DFT results

Crystal; Space group; Method; Result
NdCo2B2; P21/c; r2SCAN; "unscreened plasma energy of the conduction electrons 2.12 eV; smallest principal Drude plasma energy ħω_p 1.41 eV; lowest volume plasmon energy Ep 15.15 eV; −ε1/ε2 at 633 nm 0.08; solar energy absorption of an opaque layer 45 %; T_vis of a 10 nm film 26 %"
Cu3MnSe4; P-43m, No. 215; r2SCAN; "unscreened plasma energy of the conduction electrons 1.75 eV; lowest volume plasmon energy Ep 16.80 eV; solar energy absorption of an opaque layer 71 %; T_vis of a 10 nm film 61 %; mean imaginary part of the interband dielectric function from 800 to 2500 nm 10"
ZrPd6Zn; P4/mmm; r2SCAN; "unscreened plasma energy of the conduction electrons 4.01 eV; smallest principal Drude plasma energy ħω_p 3.87 eV; lowest volume plasmon energy Ep 9.75 eV; solar energy absorption of an opaque layer 42 %; T_vis of a 10 nm film 14 %; spectral extent of optical hyperbolicity 0.00 eV"
ordered SrNi2Sn0.5Ge1.5; P-4m2, No. 115; r2SCAN; "unscreened plasma energy of the conduction electrons 4.41 eV; smallest principal Drude plasma energy ħω_p 3.03 eV; lowest volume plasmon energy Ep 14.30 eV; −ε1/ε2 at 633 nm 0.63; solar energy absorption of an opaque layer 39 %; T_vis of a 10 nm film 43 %"
CuHfSnS3; Pmma, No. 51; r2SCAN+rVV10; "unscreened plasma energy of the conduction electrons 3.02 eV; smallest principal Drude plasma energy ħω_p 1.00 eV; lowest volume plasmon energy Ep 19.15 eV; interband absorption edge 0.73 eV; solar energy absorption of an opaque layer 61 %; T_vis of a 10 nm film 50 %"
LaPd5Sn2; Immm, No. 71; r2SCAN; "unscreened plasma energy of the conduction electrons 3.71 eV; smallest principal Drude plasma energy ħω_p 3.26 eV; −ε1/ε2 at 633 nm 0.28; solar energy absorption of an opaque layer 39 %; T_vis of a 10 nm film 29 %; spectral extent of optical hyperbolicity 0.00 eV"
C15 HfCo2; Fd-3m; r2SCAN; "unscreened plasma energy of the conduction electrons 3.26 eV; lowest volume plasmon energy Ep 16.48 eV; −ε1/ε2 at 633 nm 0.05; solar energy absorption of an opaque layer 38 %; T_vis of a 10 nm film 15 %; mean imaginary part of the interband dielectric function from 800 to 2500 nm 46"
Fe5As; Cmmm; r2SCAN; "unscreened plasma energy of the conduction electrons 4.89 eV; smallest principal Drude plasma energy ħω_p 4.38 eV; lowest volume plasmon energy Ep 18.37 eV; −ε1/ε2 at 633 nm 0.21; solar energy absorption of an opaque layer 38 %; T_vis of a 10 nm film 24 %"